formula & space group & theory & remark & highest optical phonon frequency at Γ [cm^-1] \\
\hline
8H hexagonal perovskite Ba$_{2}$CrO$_{6}$Ta & - & r2SCAN+U & without LO-TO splitting & 837 \\
AsN$_{6}$PZn$_{4}$ & Cm & GGA-PBEsol & without LO-TO splitting & 936 \\
Ga$_{2}$N$_{3}$P$_{3}$Sc$_{4}$ & P3m1 & PET-MAD-S 1.6 (machine-learned potential) & without LO-TO splitting & 643 \\
SnTeTl$_{2}$ & I$\bar{4}$2d & DFT-LDA & without LO-TO splitting & 165 \\